r²SCAN gives O in an interfacial interstitial site of the Ge-on-Si(001) heterostructure (1.69 x 10^14 cm^-2) (remark: a nearly equal site gives another shift) an energy difference, interstitial in the Si interior minus principal interface site of 0.06 eV, an E(interstitial at interface) − E(main interface site) of 0.00 eV and an energy difference, interstitial in the Ge interior minus principal interface site of 1.67 eV.